Calculated properties

r2SCAN gives Y<sub>6</sub>Ru<sub>5</sub>Au (Immm) a unit cell volume (Z = 2) of 481.2 Å³.

PBEsol predicts that Fr<sub>2</sub>PIBr<sub>4</sub> (I4mm) has a volume of the unit cell (16 atoms) of 643.8 Å³ and a volume per atom of 40.24 Å³.

PBEsol gives Li<sub>2</sub>SrAg<sub>2</sub> (P4/mmm) a volume of the conventional unit cell (5 atoms) of 112.3 Å³.

PET-OMAD-S (machine-learned potential) gives Mg2ScWO6 (R3) a volume of the unit cell (hexagonal axes, 30 atoms) of 325.4 Å³.

SevenNet-l3i5 (machine-learned potential) predicts that TiNbCSi (R3m) has a unit-cell volume (hexagonal axes) of 162.4 Å³, a number of atoms in the cell of 12 and a volume per atom of 13.53 Å³.

r2SCAN+rVV10 gives germanium monoxide (R3m) a unit-cell volume (hexagonal axes, Z = 3) of 94.68 Å³ and a volume per atom of 15.78 Å³.

r2SCAN+rVV10 gives Bi<sub>2</sub>CdO<sub>4</sub> (P2<sub>1</sub>/c) a unit-cell volume of 461.7 Å³ and a number of atoms in the cell of 28.

PBEsol gives Ba2CaScSb2 (P-4m2) a unit-cell volume (6 atoms) of 201.2 Å³ and a volume per atom of 33.54 Å³.

r2SCAN gives barium trisulfide (C2/m) a cell volume (8 atoms) of 199.5 Å³ and a volume per atom of 24.94 Å³.

rMS-RPBEl predicts that AgTlInAlF6 (F-43m) has a conventional cell volume (Z = 4) of 660.9 Å³.

r2SCAN gives U<sub>2</sub>Si (P-3m1) a unit cell volume of 61.53 Å³ and a number of formula units Z of 1.

HSEsol gives BaLuHO2 (P31) a conventional cell volume of 459.9 Å³ and a number of formula units Z of 6.

r2SCAN gives BaRhSiO<sub>6</sub> (P312) a unit-cell volume (Z = 1) of 123.5 Å³.

PBEsol gives Al2S3 (R-3c) a volume of the unit cell (hexagonal axes, 30 atoms) of 512.2 Å³.

MACE-MPA-0 (machine-learned potential) gives BaCaFeNbO<sub>6</sub> (F-43m) a unit cell volume (40 atoms) of 529.4 Å³.

r2SCAN predicts that RaSrPd2O6 (P3m1) has a conventional cell volume (Z = 1) of 150.6 Å³.